- Rb3InPu3S8 in R-3m, rhombohedral: r2SCAN+rVV10 states at Fermi level with spin-orbit coupling 0.68 per eV per atom